Calculations on C2FeNd (space group Cc) (double counting: fixed, kelvin: 600) with PBEsol+DMFT at 600 K with a fixed double counting (remark: 4f levels left out) yield a magnetic-ion contribution to the states at the poorer edge of the DMFT gap (0 if there is no gap or a wide band sets it) of 0.00 %.
With r2SCAN+DMFT at 600 K with a fixed double counting, we obtain for AlBMn (space group C2/m) a magnetic-ion contribution to the states at the poorer edge of the DMFT gap (0 if there is no gap or a wide band sets it) of 0.00 % and a DMFT average long-lived local moment per Mn atom of 0.14 μ_B.
With r2SCAN+DMFT at 600 K with a fixed double counting, we obtain for NiPd5Te (space group P4/mmm) (double counting: fixed, bands: r2scan, kelvin: 600) a magnetic-ion contribution to the states at the poorer edge of the DMFT gap (0 if there is no gap or a wide band sets it) of 0.00 %.
With r2SCAN+DMFT at 600 K with a fixed double counting, we obtain for Co4GaGe3 (space group R3) a magnetic-ion contribution to the states at the poorer edge of the DMFT gap (0 if there is no gap or a wide band sets it) of 0.00 % and a DMFT average long-lived local moment per Co atom of 0.25 μ_B.
With r2SCAN+DMFT at 600 K with a fixed double counting, we obtain for Mn3Ni5 (space group Cmmm) a magnetic-ion contribution to the states at the poorer edge of the DMFT gap (0 if there is no gap or a wide band sets it) of 0.00 %.
With r2SCAN+DMFT at 600 K with a fixed double counting, we obtain for Fe5Mn (space group P63mc) (double counting: fixed, bands: r2scan, kelvin: 600) a magnetic-ion contribution to the states at the poorer edge of the DMFT gap (0 if there is no gap or a wide band sets it) of 0.00 % and a DMFT average long-lived local moment per Mn atom of 3.40 μ_B.
With PBEsol+DMFT at 600 K with a fixed double counting, we obtain for Er2Ir3Ru (space group P63/mmc) (remark: 4f levels left out) a magnetic-ion contribution to the states at the poorer edge of the DMFT gap (0 if there is no gap or a wide band sets it) of 0.00 %.
With PBEsol+DMFT at 600 K with a fixed double counting, we obtain for Co3Ga4Mn (space group P4/mmm) a magnetic-ion contribution to the states at the poorer edge of the DMFT gap (0 if there is no gap or a wide band sets it) of 0.00 %.
With r2SCAN+DMFT at 600 K, we obtain for CaMo2O4 (space group Fd-3m) (double counting: following, bands: r2scan, kelvin: 600) a magnetic-ion contribution to the states at the poorer edge of the DMFT gap (0 if there is no gap or a wide band sets it) of 85 %.
With r2SCAN+DMFT at 600 K with a fixed double counting, we obtain for CrNb2O3 (space group P4/mmm) (double counting: fixed, bands: r2scan, kelvin: 600) a magnetic-ion contribution to the states at the poorer edge of the DMFT gap (0 if there is no gap or a wide band sets it) of 0.00 %.
With r2SCAN+DMFT at 600 K with U = 6.5 eV and a fixed double counting, we obtain for Sc8Fe3Ru4 (space group Pm-3m) (u: 6.5, double counting: fixed, bands: r2scan, kelvin: 600) a magnetic-ion contribution to the states at the poorer edge of the DMFT gap (0 if there is no gap or a wide band sets it) of 0.00 %.
With PBEsol+DMFT at 600 K with a fixed double counting, we obtain for AlFe3Mn2 (space group Cmmm) (double counting: fixed, bands: pbesol, kelvin: 600) a magnetic-ion contribution to the states at the poorer edge of the DMFT gap (0 if there is no gap or a wide band sets it) of 0.00 %.